Computed values

ScTi2N3 in Immm by r²SCAN => rms displacement at 298 K (N, a) 0.058 Å, rms displacement at 298 K (N, b) 0.058 Å, rms displacement at 298 K (N, c) 0.058 Å
CaMnSnO$_{4}$ in #74 by r2SCAN+U => rms displacement at 298 K (Sn, a) 0.064 Å, rms displacement at 298 K (Sn, b) 0.075 Å, rms displacement at 298 K (Sn, c) 0.070 Å, rms displacement at 298 K (O, a) 0.085 Å, rms displacement at 298 K (O, b) 0.093 Å, rms displacement at 298 K (O, c) 0.088 Å